Task: estimate the r²SCAN+rVV10 result for RbLiThTe₃ [No. 63].
Answer: unit cell volume 848.4 Å³ and number of atoms in the cell 24

Q: What does EAM (force field) give for Co₃Pt₃Cu [No. 8]?
A: The volume of the conventional unit cell is 175.7 Å³ and the number of atoms in the cell is 14.

Q: What does PET-MAD-S 1.6 (machine-learned potential) give for trigonal GeSb₂Te₄?
A: The unit-cell volume (hexagonal axes) is 628.2 Å³ and the number of atoms in the cell is 21.

Task: estimate the DFT (r2SCAN) result for PrHgTl [No. 189].
Answer: unit cell volume (9 atoms) 248.0 Å³

Q: What does r²SCAN+rVV10 give for Cs₂PbSnTe₄ [No. 121]?
A: The cell volume V (Z = 2) is 653.1 Å³.

Q: What does MS2 give for LaGaGe [P6/mmm]?
A: The unit-cell volume is 137.8 Å³, the number of atoms in the cell is 6 and the volume per atom is 22.96 Å³.

Task: estimate the B3LYP result for tetragonal CdP₂.
Answer: volume of the unit cell (Z = 8) 588.7 Å³ and volume per atom 24.53 Å³

Task: estimate the PET-OMAD-S (machine-learned potential) result for Ta₂WMoSi₈ [No. 35].
Answer: cell volume 332.5 Å³ and number of atoms in the cell 24

Q: What does PET-OMat-S (machine-learned potential) give for AuSnBi [No. 8] (remark: doubtful)?
A: The unit-cell volume is 167.2 Å³, the number of formula units Z is 2 and the volume per atom is 27.87 Å³.

Task: estimate the HSEsol+SOC result for W₃Ru [No. 223].
Answer: volume of the conventional unit cell 120.6 Å³ and number of atoms in the cell 8

Q: What does DFT (r2SCAN) give for Sr₂HfTiO₆ [No. 14]?
A: The conventional cell volume is 255.8 Å³ and the number of formula units Z is 2.

Task: estimate the DFT (r2SCAN) result for AgBiSCl2 [Cmcm].
Answer: volume of the unit cell 486.8 Å³, number of formula units Z 4 and volume per atom 24.34 Å³

Q: What does AM05 give for CsCl-type CoAl?
A: The unit-cell volume (2 atoms) is 22.46 Å³.

Task: estimate the DFT (r2SCAN) result for Y₆Ga₂S [No. 14].
Answer: cell volume 487.6 Å³ and number of atoms in the cell 18

Task: estimate the r²SCAN-L result for Zr8AlIn [P4/m].
Answer: volume of the conventional unit cell (10 atoms) 222.7 Å³

Task: estimate the MACE-MPA-0 (machine-learned potential) result for Sr₂Mg₃InAg₂ [No. 107].
Answer: unit cell volume (Z = 2) 424.6 Å³ and volume per atom 26.54 Å³

Task: estimate the DFT-PBEsol result for SrCo2P2 [I4/mmm].
Answer: volume of the conventional unit cell (Z = 2) 159.0 Å³

Q: What does r²SCAN+rVV10 give for CaIn₂Bi [No. 123]?
A: The volume of the unit cell (Z = 1) is 109.8 Å³.

Q: What does r²SCAN+rVV10 give for CsBi₅S₈ [No. 12]?
A: The cell volume is 801.9 Å³, the number of atoms in the cell is 28 and the volume per atom is 28.64 Å³.

Task: estimate the r²SCAN+rVV10 result for C10H14CoN2O10P2 [P21/c].
Answer: volume of the conventional unit cell 758.2 Å³ and number of atoms in the cell 78

Q: What does HISS give for Sc₄P₃N [No. 221]?
A: The cell volume V is 135.6 Å³, the number of formula units Z is 1 and the volume per atom is 16.94 Å³.

Task: estimate the HISS result for ordered Cd₀.₅Hg₀.₅S [No. 160].
Answer: cell volume (hexagonal axes) 605.5 Å³ and number of atoms in the cell 24

Task: estimate the r²SCAN-L result for Y₂RhSi₂ [No. 127].
Answer: unit cell volume (10 atoms) 191.2 Å³

Task: estimate the PET-OMat-S (machine-learned potential) result for CaLaIrCu [No. 156].
Answer: unit cell volume (4 atoms) 98.93 Å³

Task: estimate the MACE-MPA-0 (machine-learned potential) result for Zn₂SnTe₃ [No. 164].
Answer: conventional cell volume 159.5 Å³ and number of atoms in the cell 6

Task: estimate the revTPSS result for TiNbTaAl5 [P4/mmm].
Answer: conventional cell volume (Z = 1) 128.3 Å³

Q: What does HSEsol give for Mg₂HgZnSe₄ [No. 121]?
A: The volume of the unit cell is 407.3 Å³ and the number of formula units Z is 2.

Task: estimate the MACE-MPA-0 (machine-learned potential) result for ZrHfNi₂Ge₄ [No. 99].
Answer: cell volume (8 atoms) 129.9 Å³

Task: estimate the DFT (LDA) result for 3R-MoSe2 [R3m].
Answer: volume of the conventional unit cell (hexagonal axes, Z = 3) 173.5 Å³

Q: What does r²SCAN+rVV10 give for ThAl₂ [No. 194]?
A: The unit-cell volume (12 atoms) is 256.7 Å³.

Task: estimate the DFT (r2SCAN) result for In₆S₇ [No. 11].
Answer: unit cell volume 609.2 Å³, number of atoms in the cell 26 and volume per atom 23.43 Å³

Task: estimate the PET-OMat-S (machine-learned potential) result for MnFe₂Co₉ [No. 123].
Answer: unit-cell volume (12 atoms) 132.1 Å³